B6Co21Re2 (Fm-3m, No. 225) / r2SCAN meta-GGA / enthalpy of formation -0.10 eV atom⁻¹
Sn6SSeTe4 (P3m1) / vdW-DF-cx (remark: doubtful: it includes the strain energy of another functional's geometry) / enthalpy of formation -0.36 eV atom⁻¹
GaGeSi2 (Cm, No. 8) / PET-OMAD-S (machine-learned potential) (remark: doubtful: it relaxed to a cell whose proportions differ from the given one's by over 8%) / enthalpy of formation 0.20 eV atom⁻¹
FeGd3O6 (Cmc21, No. 36) / r2SCAN+U / enthalpy of formation -3.30 eV atom⁻¹
Ga3Ir4Mg (P4/mmm, No. 123) / r2SCAN meta-GGA / enthalpy of formation -0.53 eV atom⁻¹
Cu3Se2Tl (C2/m, No. 12) / r2SCAN+SOC (remark: doubtful: it includes the strain energy of another functional's geometry) / enthalpy of formation -0.22 eV atom⁻¹
Ca4SeSF4 (Cmmm) / r2SCAN+SOC / enthalpy of formation -3.42 eV atom⁻¹
HfMgZnZr (P4mm, No. 99) / r2SCAN meta-GGA / enthalpy of formation -0.10 eV atom⁻¹